r2SCAN gives ordered Cd0.6Mg0.4S0.2Te0.8 (R3m) (remark: doubtful) an orientation-averaged phonon thermal conductivity at 300 K of 3.484 W/mK, a κ_L (⊥ c, 300 K) of 3.919 W/mK, a κ_L along the c axis at 300 K of 2.615 W/mK and a directionally averaged lattice thermal conductivity at 300 K without isotope scattering of 3.543 W/mK.